According to LDA, B2 YCu has a unit cell volume of 38.88 Å³ and a number of atoms in the cell of 2.
According to r²SCAN+rVV10, hexagonal Ni2Se3 [P63/mmc, No. 194] has a unit cell volume (10 atoms) of 168.5 Å³.
According to LDA, L12 ScAl3 [Pm-3m] has a unit cell volume (4 atoms) of 65.56 Å³.
According to EAM (force field), hexagonal FeCo4Pt [P6/mmm, No. 191] has a unit cell volume of 69.30 Å³ and a number of formula units Z of 1.
According to PBEsol, orthorhombic Pd2SiGe [Pmc21, No. 26] has a unit cell volume (8 atoms) of 121.7 Å³.
According to HISS, orthorhombic TaNb2Hg6In3 [Cmmm, No. 65] has a unit cell volume (Z = 2) of 531.9 Å³.
According to HSE06, tetragonal LiSr2AuO4 [P4/mmm, No. 123] has a unit cell volume of 111.6 Å³ and a number of atoms in the cell of 8.
According to r²SCAN+rVV10, In2CrTe4 [P-3m1] has a unit cell volume of 230.5 Å³ and a number of formula units Z of 1.
At the r²SCAN+rVV10 level, orthorhombic EuCuScTe3 [Cmcm, No. 63] shows a unit cell volume of 643.0 Å³ and a number of atoms in the cell of 24.
According to r²SCAN, Zr2Pt2AlSb [I-42d] has a unit cell volume of 500.2 Å³, a number of atoms in the cell of 24 and a volume per atom of 20.84 Å³.
According to r²SCAN+rVV10, antiperovskite Ca3BiN [Pm-3m] has a unit cell volume (5 atoms) of 115.2 Å³.
At the mBEEF level, wolframite InTaO4 shows a unit cell volume (12 atoms) of 146.0 Å³.
According to r²SCAN+SOC, monoclinic WMo [P21/m, No. 11] has a unit cell volume (4 atoms) of 63.16 Å³ and a volume per atom of 15.79 Å³.
At the r²SCAN level, tetragonal CuGe4Se3Te2 [I4mm, No. 107] shows a unit cell volume of 464.8 Å³, a number of atoms in the cell of 20 and a volume per atom of 23.24 Å³.
According to optB88-vdW, tetragonal RuIrGeSi [P4mm, No. 99] has a unit cell volume (Z = 1) of 56.59 Å³ and a volume per atom of 14.15 Å³.
At the HISS level, Ca3Nb2TiO9 [P-3m1] shows a unit cell volume (Z = 1) of 181.7 Å³.
According to MACE-MPA-0 (machine-learned potential), TiMo [Pm-3m] has a unit cell volume of 31.74 Å³, a number of atoms in the cell of 2 and a volume per atom of 15.87 Å³.
At the r²SCAN level, BeB12C2 [R-3m] shows a unit cell volume (hexagonal axes) of 333.9 Å³, a number of formula units Z of 3 and a volume per atom of 7.420 Å³.
At the r²SCAN+rVV10 level, monoclinic Pb3ZnS2Se2 [Cm, No. 8] shows a unit cell volume (16 atoms) of 490.9 Å³.
According to MACE-MPA-0 (machine-learned potential), trigonal Sn6S5Se [P-3m1, No. 164] has a unit cell volume (Z = 1) of 306.8 Å³ and a volume per atom of 25.56 Å³.
At the r²SCAN level, In2CdGeSe4 [I-42m] shows a unit cell volume (Z = 2) of 436.1 Å³.
At the HSE06 level, tetragonal TmAgMo2O8 [P4/nnc, No. 126] shows a unit cell volume (Z = 2) of 318.0 Å³.
At the SevenNet-l3i5 (machine-learned potential) level, monoclinic La2Y3Ta2O12 [C2/m, No. 12] shows a unit cell volume (Z = 2) of 552.7 Å³.
At the PBEsol level, monoclinic Mg2Ag4SiGeTe8 [C2, No. 5] shows a unit cell volume (32 atoms) of 978.4 Å³.
At the r²SCAN level, tetragonal HfIr4Zn2Sn [P4/mmm, No. 123] shows a unit cell volume of 122.6 Å³ and a number of atoms in the cell of 8.
At the r²SCAN+rVV10 level, monoclinic Cs2CoAt4 [P21/m, No. 11] shows a unit cell volume of 665.8 Å³ and a number of atoms in the cell of 14.
At the WC level, orthorhombic TaW [Cmmm, No. 65] shows a unit cell volume (4 atoms) of 66.48 Å³.
According to r²SCAN, orthorhombic Na2Bi2S3O [Imm2, No. 44] has a unit cell volume of 345.1 Å³ and a number of formula units Z of 2.
According to r²SCAN, orthorhombic La6IrZn5 [Cmmm, No. 65] has a unit cell volume of 619.7 Å³ and a number of formula units Z of 2.
According to LAK, rhombohedral TlBiTe2 [R-3m, No. 166] has a unit cell volume (hexagonal axes) of 467.4 Å³, a number of formula units Z of 3 and a volume per atom of 38.95 Å³.
At the PET-OMAD-S (machine-learned potential) level, cubic SnTe2 [Pa-3, No. 205] shows a unit cell volume of 418.2 Å³ and a number of atoms in the cell of 12.
According to PBE, tetragonal CsInI4 [I41, No. 80] has a unit cell volume of 2013 Å³ and a number of atoms in the cell of 24.